DFT results

- CClN (Pmmn): rVV10 cell volume (6 atoms) 113.9 Å³
- strontium rhodium hydride (Sr$_{2}$RhH$_{5}$) (I4mm): MACE-MPA-0 (machine-learned potential) cell volume (Z = 2) 224.6 Å³
- naquite (iron monosilicide): GGA-PBE cell volume (8 atoms) 88.96 Å³
- aluminum indium gallium arsenide (Al$_{3}$InGa$_{2}$As$_{6}$) (P1): GGA-PBEsol cell volume 283.7 Å³, number of atoms in the cell 12
- La4S2Br3 (P-3m1): r2SCAN+rVV10 cell volume 258.9 Å³, number of atoms in the cell 9
- TlIF$_{6}$ (R$\bar{3}$m): r²SCAN cell volume (hexagonal axes, Z = 3) 434.4 Å³
- SrYAg$_{2}$ intermetallic (P4/mmm): optB88-vdW cell volume (4 atoms) 102.8 Å³, volume per atom 25.69 Å³
- YSc$_{3}$Ni$_{4}$ intermetallic (R$\bar{3}$m): r²SCAN cell volume (hexagonal axes, 24 atoms) 398.4 Å³, volume per atom 16.60 Å³